Simulation summary

| formula | space group | theory | remark | result |
|---|---|---|---|---|
| cubic Ag₃₂RuY₃₁ | Im3̄m | r2SCAN | - | magnetic moment per formula unit 0.00 μB |
| rhombohedral Ni₂Co₃Fe₂ | R3m | r2SCAN | another spin order may be lower | net moment 12.58 μB per formula unit |
| tetragonal CuBi₂YO₄Cl₂ | I4̄m2 | HSE06 | - | magnetic moment per formula unit 0.00 μB |
| cubic Ir₃Cr | Pm3̄m | BLYP | - | total magnetic moment 1.25 μB/formula unit |
| monoclinic copper(II) fluoride | - | PBE0 | in its own antiferromagnetic order | net magnetic moment 0.00 μB/formula unit |
| hexagonal Mn₃MgBa₂N₄ | P6̄m2 | r2SCAN | - | magnetic moment 0.00 μB/formula unit |
| monoclinic ZrGd₂O₅ | C2/c | r2SCAN | - | magnetic moment 0.00 μB per formula unit |
| La3Mg7Tl4 | C2/m | r2SCAN | - | magnetic moment per formula unit 0.00 μB |